r2SCAN gives tetragonal ZrTiCuAu (P4mm) a bulk modulus of 133 GPa.
r2SCAN predicts that hexagonal Th2ScB6C3 (P6/mmm) has a shortest B–C distance of 1.51 angstrom, a shortest Sc–B distance of 2.54 angstrom and a shortest Th–C distance of 2.62 angstrom.
r2SCAN gives tetragonal SrAgTeF(101) surface (P4/nmm) (terminated by Te over AgF) an energy of occupied surface states above the valence band maximum of 0.87 eV and an isotropic part of the surface stress tensor (positive for tension) of 0.1 N/m.
r2SCAN gives Y(HCO2)3 (R3m) a zz component of the Y electric-field-gradient tensor in its principal axis system of -0.111 ×10²¹ V/m², an asymmetry parameter η of the Y EFG tensor of 0.00, a zz component of the H electric-field-gradient tensor in its principal axis system of 2.38 ×10²¹ V/m², an asymmetry parameter η of the H EFG tensor of 0.06, an absolute value of eQV_zz/h at the hydrogen nucleus of 0.165 MHz and a position of the highest-frequency peak in the hydrogen NQR spectrum of 0.126 MHz.
r2SCAN predicts that monoclinic AgGa(SeO4)2 (C2/m) (T = 300 K) has a median group velocity of heat-carrying phonons of 2.0 km s⁻¹ and a median relaxation time τ of the heat carriers of 0.86 ps.
r2SCAN with HSE06 band edges gives a Li-on-Nb antisite defect in ilmenite LiNbO3 (remark: further charges may be stable) a (4+/3+) transition level above the valence band of 0.55 eV, a (4+/3+) transition level below the conduction band of 4.95 eV, a (3+/2+) triple donor level above the valence band of 1.11 eV, a (3+/2+) triple donor level below the conduction band of 4.39 eV, a (2+/+) double donor level above the valence band of 1.37 eV and a (2+/+) double donor level below the conduction band of 4.13 eV.
r2SCAN predicts that triclinic NaAu(IO3)4 (P1) has an energy separation between the two highest valence bands of 0.02 eV.
r2SCAN shifted to the HSE06 gap predicts that rhombohedral PaNpO4 (R-3m) has a theoretical maximum power conversion efficiency of a 0.5 μm thick solar cell from direct absorption of 30.2 %.
r2SCAN+rVV10 gives rhombohedral HgZr4S8 (R-3m) a theoretical minimum direct band gap of 0.14 eV and a theoretical band gap including spin-orbit coupling of 0.14 eV.
LDA gives hexagonal Ne (P63/mmc) (under 8 GPa) a theoretical lowest direct bandgap of 13.09 eV. Measurements on Ne (solid, Fm-3m) at ambient pressure find a band gap of 21.4 eV (between occupied and unoccupied single-particle bands).
r2SCAN gives tetragonal Pt7SnSi2 (I4/mmm) a bulk modulus of 223 GPa.
r2SCAN predicts that ZrRu5Al4 (P4/mmm) has an avg. Bader charge (Zr) of 1.52 e, an avg. Bader charge (Ru) of -1.88 e and an avg. Bader charge (Al) of 1.97 e.
r2SCAN predicts that orthorhombic Ce2AcPt4 (Immm) has a net spin moment of 0.00 μ_B/atom.
r2SCAN+U predicts that rhombohedral NiSn(BO3)2 (R-3) has an in-plane electron effective mass m*_ab of 0.52 m_0 and an electron effective mass m_e* along the c direction of 1.1 m_0.
r2SCAN+U shifted to the HSE06 gap predicts that Bi2ZnMnO6 (P4mm) has a theoretical optical absorption onset relative to E_g of 0.56 eV, a photon energy at which the direct absorption coefficient reaches 10 μm⁻¹ of 3.07 eV, a direct absorption coefficient at 589 nm of 0.069 per μm and a theoretical maximum power conversion efficiency of a 0.5 μm thick solar cell from direct absorption of 12.5 %.
r2SCAN predicts that trigonal CdSnSeO6 (P312) has a softest optical mode frequency at q = 0 (negative if unstable) of 109.1 cm^-1, an orientationally averaged electronic relative permittivity ε_r,∞ of 4.003, an isotropically averaged refractive index n(λ → ∞) of 2.001 and a birefringence n_∥ − n_⊥ relative to the optic axis of -0.148.
r2SCAN+U gives heterogenite (CoO2H) (R-3m) a bulk modulus of 235 GPa.
PBEsol predicts that trigonal BaAl2C2 (P-3m1) has a softest optical mode frequency at q = 0 (negative if unstable) of 91.13 cm^-1.
r2SCAN gives tetragonal FeCo2Pd3(109) surface (P4/mmm) a work function of 4.97 eV.
r2SCAN predicts that Mg8Pt2Ge (Immm) has an interband contribution to ε_2 at 0.5 eV of 64, an interband contribution to ε_2 at 0.75 eV of 38, an interband contribution to ε_2 at 1 eV of 33, an interband contribution to ε_2 at 1.25 eV of 29, an interband contribution to ε_2 at 1.5 eV of 23 and an interband contribution to ε_2 at 2 eV of 16.
r2SCAN predicts that orthorhombic AgZn2Ga (Imm2) has an avg. Bader charge (Ag) of -0.26 e, an avg. Bader charge (Zn) of 0.12 e and an avg. Bader charge (Ga) of 0.02 e.
PBEsol gives tetragonal RbMgTlF4 (I4mm) (-2.4% equibiaxial strain in (001)) a softest optical mode frequency at q = 0 (negative if unstable) of 54.49 cm^-1, an orientationally averaged electronic relative permittivity ε_r,∞ of 2.839, an isotropically averaged refractive index n(λ → ∞) of 1.685 and a birefringence n_∥ − n_⊥ relative to the optic axis of -0.074.
r2SCAN+U with spin–orbit coupling gives CB electrons in orthorhombic Li2NiO2 a Seebeck coefficient α for a doping density of 1e+18/cm³ at 300 K of -643 uV/K, a Seebeck coefficient α for a doping density of 1e+19/cm³ at 300 K of -445 uV/K, a Seebeck coefficient α for a doping density of 1e+20/cm³ at 300 K of -252 uV/K and a Seebeck coefficient α for a doping density of 1e+21/cm³ at 300 K of -94 uV/K.
r2SCAN shifted to the HSE06 gap predicts that rhombohedral RbPuF6 (R-3) has a n(0) of 1.56, an electronic part of the relative permittivity (ε_el) of 2.44, an index of refraction n for 589 nm light of 1.58, a zero-frequency electronic birefringence Δn(0) of 0.030, a refractive-index anisotropy at 589 nm of 0.032 and a ν_d of 50.